Simulation summary

Task: estimate the r2SCAN with HSE06 band edges result for Ca vacancy in Ca3Si8P14 (P21/c) (site 4e at 0.33 0.15 0.83, in the growth that favours it most) (remark: further charges may be stable).
Answer: defect formation energy at the valence band maximum (q = 0) 2.22 eV, defect formation energy at the valence band maximum (q = -1) 2.33 eV and defect formation energy at the valence band maximum (q = -2) 2.85 eV

Q: What does r2SCAN with HSE06 band edges give for F vacancy in La(CO3)F (P-62m) (site 1a at 0 0 0, in the growth that favours it most) (remark: The perfect crystal gains by a distortion that a defect or a carrier set off in another calculation, so it is probably unstable at 0 K, and these numbers are for the undistorted form; From another starting structure this defect rearranged the whole cell, so a lower form exists, its energies are upper limits, and its levels may be wrong)?
A: The defect formation energy at the valence band maximum (q = +1) is -2.59 eV, the defect formation energy at the valence band maximum (q = 0) is 2.19 eV and the defect formation energy at the valence band maximum (q = -1) is 8.01 eV.

Q: What does r2SCAN with HSE06 band edges give for Cl on O's site in Ag2SiO3 (P212121) (site 4a at 0.1 0.94 0.96, in equilibrium with the phases into which the crystal would decompose)?
A: The defect formation energy at the valence band maximum (q = +1) is 1.48 eV, the defect formation energy at the valence band maximum (q = 0) is 3.40 eV and the defect formation energy at the valence band maximum (q = -1) is 5.89 eV.

Q: What does r2SCAN with HSE06 band edges give for v_Ga in cubic ordered Ga0.25Al0.75P (P-43m) (Δμ at the growth limit of lowest defect ΔH_f) (remark: further charges may be stable)?
A: The defect formation energy at the valence band maximum (q = -3) is 7.88 eV.

Task: estimate the r2SCAN with HSE06 band edges result for v_Ga in cubic ordered GaSb0.125As0.875 (F-43m) (16e (0.13, 0.13, 0.13), under optimal growth conditions for forming this defect).
Answer: defect formation energy at the valence band maximum (q = +1) 2.03 eV, defect formation energy at the valence band maximum (q = -2) 3.30 eV and defect formation energy at the valence band maximum (q = -3) 4.23 eV

Task: estimate the r2SCAN+rVV10 with HSE06 band edges result for Nd_Cd in rhombohedral Cd1 Mg1 Se1 Te1 (R3m) (Δμ at the growth limit of lowest defect ΔH_f) (remark: further charges may be stable).
Answer: defect formation energy at the valence band maximum (q = +1) 0.46 eV, defect formation energy at the valence band maximum (q = -1) 3.89 eV and defect formation energy at the valence band maximum (q = -2) 6.41 eV

Task: estimate the r2SCAN+rVV10 with HSE06 band edges result for Li_Mg in monoclinic Cu2 Mg1 S1 Si1 Te3 (Cm) (Δμ at the growth limit of lowest defect ΔH_f).
Answer: defect formation energy at the valence band maximum (q = 0) 0.38 eV and defect formation energy at the valence band maximum (q = -1) 0.43 eV

Q: What does r2SCAN with HSE06 band edges give for interstitial F in cubic BaF2 (Fm-3m) (in the growth that favours it most) (remark: further charges may be stable)?
A: The defect formation energy at the valence band maximum (q = 0) is 1.34 eV and the defect formation energy at the valence band maximum (q = -1) is 3.25 eV.

Q: What does r2SCAN with HSE06 band edges give for interstitial O in Y2O2Te (I4/mmm) (in the growth that favours it most) (remark: further charges may be stable)?
A: The defect formation energy at the valence band maximum (q = 0) is 1.32 eV and the defect formation energy at the valence band maximum (q = -2) is 3.19 eV.

Task: estimate the r2SCAN with HSE06 band edges result for vanadium substituting for copper in monoclinic Al2 Cu2 S3 Te1 (C2) (Δμ at the growth limit of lowest defect ΔH_f).
Answer: defect formation energy at the valence band maximum (q = +2) -0.11 eV, defect formation energy at the valence band maximum (q = +1) 0.11 eV, defect formation energy at the valence band maximum (q = 0) 1.79 eV, defect formation energy at the valence band maximum (q = -1) 3.94 eV and defect formation energy at the valence band maximum (q = -2) 6.71 eV

Task: estimate the r2SCAN with HSE06 band edges result for P on As's site in CdSiAsP (Cc) (in the growth that favours it most).
Answer: defect formation energy at the valence band maximum (q = 0) 0.03 eV

Q: What does r2SCAN with HSE06 band edges give for Cu_i in ferroelectric orthorhombic ZrO2 (Δμ at the growth limit of lowest defect ΔH_f) (remark: further charges may be stable)?
A: The defect formation energy at the valence band maximum (q = +3) is -2.50 eV, the defect formation energy at the valence band maximum (q = +2) is -1.69 eV, the defect formation energy at the valence band maximum (q = 0) is 4.99 eV and the defect formation energy at the valence band maximum (q = -1) is 9.14 eV.

Task: estimate the r2SCAN with HSE06 band edges result for La_i in monoclinic La2 O7 Zr2 (C2/m) (Δμ at the growth limit of lowest defect ΔH_f) (remark: further charges may be stable).
Answer: defect formation energy at the valence band maximum (q = +3) -9.20 eV, defect formation energy at the valence band maximum (q = +2) -5.35 eV, defect formation energy at the valence band maximum (q = +1) -0.92 eV, defect formation energy at the valence band maximum (q = 0) 4.50 eV and defect formation energy at the valence band maximum (q = -2) 14.94 eV

Q: What does r2SCAN+rVV10 with HSE06 band edges give for Zr_In in rhombohedral Br3 In1 (R-3) (Δμ at the growth limit of lowest defect ΔH_f)?
A: The defect formation energy at the valence band maximum (q = +1) is -2.29 eV, the defect formation energy at the valence band maximum (q = 0) is 0.67 eV, the defect formation energy at the valence band maximum (q = -1) is 4.17 eV, the defect formation energy at the valence band maximum (q = -2) is 8.13 eV and the defect formation energy at the valence band maximum (q = -3) is 12.19 eV.

Q: What does r2SCAN with HSE06 band edges give for Li_Ca in monoclinic Ca1 Ge4 O9 (C2) (Δμ at the growth limit of lowest defect ΔH_f)?
A: The defect formation energy at the valence band maximum (q = +2) is 1.74 eV, the defect formation energy at the valence band maximum (q = 0) is 2.22 eV and the defect formation energy at the valence band maximum (q = -1) is 3.82 eV.

Q: What does r2SCAN with HSE06 band edges give for F vacancy in Bi(BF4)3 (P63/m) (site 6h at 0.02 0.47 0.25, in the growth that favours it most) (remark: further charges may be stable)?
A: The defect formation energy at the valence band maximum (q = +1) is -4.12 eV.